Calculated properties

| compound | space group | method | result |
|---|---|---|---|
| Al3AuRh2 | P4/mmm, no. 123 | DFT-r2SCAN | mean Bader charge (Rh) -2.21 e; mean Bader charge (Au) -1.58 e; mean Bader charge (Al) 2.00 e |
| AgTeI3 | P1 | r²SCAN+rVV10 | mean Bader charge (Ag) 0.36 e; mean Bader charge (Te) 0.40 e; mean Bader charge (I) -0.25 e |
| Cr3Mo2B4 | P21/c, no. 14 | DFT-r2SCAN | mean Bader charge (Mo) 0.82 e; mean Bader charge (Cr) 0.78 e; mean Bader charge (B) -0.99 e |
| CeO | Fm-3m | r²SCAN+U | mean Bader charge (Ce) 1.47 e; mean Bader charge (O) -1.47 e |
| rubidium hexachlorouranate(IV) (Rb2UCl6) | C2/m, no. 12 | r²SCAN+U | mean Bader charge (Rb) 0.89 e; mean Bader charge (U) 2.41 e; mean Bader charge (Cl) -0.70 e |
| KHBr | C2/m, no. 12 | r²SCAN+rVV10 | mean Bader charge (K) 0.85 e; mean Bader charge (H) -0.02 e; mean Bader charge (Br) -0.83 e |
| Tutton's salt Cs2Ni(SO4)2·6H2O | - | r²SCAN+U | mean Bader charge (Cs) 0.91 e; mean Bader charge (Ni) 1.42 e; mean Bader charge (H) 0.64 e; mean Bader charge (S) 4.06 e; mean Bader charge (O) -1.36 e |
| Na2ZnFe(PO4)2 | P21/c | r²SCAN+U | mean Bader charge (Na) 0.89 e; mean Bader charge (Zn) 1.45 e; mean Bader charge (Fe) 1.53 e; mean Bader charge (P) 3.86 e; mean Bader charge (O) -1.56 e |
| C14 Fe2Zr | P63/mmc, no. 194 | DFT-r2SCAN | mean Bader charge (Zr) 1.32 e; mean Bader charge (Fe) -0.66 e |
| In4Bi2S9 | P-3c1, no. 165 | DFT-r2SCAN | mean Bader charge (Bi) 1.41 e; mean Bader charge (In) 1.45 e; mean Bader charge (S) -0.96 e |
| CoNi2Pt6 | P-1 | DFT-r2SCAN | mean Bader charge (Co) 0.70 e; mean Bader charge (Ni) 0.43 e; mean Bader charge (Pt) -0.26 e |
| C16H19BrO2S | P-1, no. 2 | r²SCAN+rVV10 | mean Bader charge (C) 0.04 e; mean Bader charge (H) 0.03 e; mean Bader charge (O) -1.24 e; mean Bader charge (S) 1.35 e; mean Bader charge (Br) -0.10 e |
| Y8As4P3S | R-3m, no. 166 | DFT-r2SCAN | mean Bader charge (Y) 1.84 e; mean Bader charge (As) -1.85 e; mean Bader charge (P) -1.92 e; mean Bader charge (S) -1.53 e |
| PtS6Cl2 | P-1, no. 2 | r²SCAN+rVV10 | mean Bader charge (Pt) 0.51 e; mean Bader charge (S) 0.07 e; mean Bader charge (Cl) -0.46 e |
| BiSrF5 | C2/c, no. 15 | DFT-r2SCAN | mean Bader charge (Sr) 1.75 e; mean Bader charge (Bi) 2.27 e; mean Bader charge (F) -0.80 e |
| Ir3Y3Si2 | Pnma, no. 62 | DFT-r2SCAN | mean Bader charge (Y) 1.71 e; mean Bader charge (Ir) -2.08 e; mean Bader charge (Si) 0.55 e |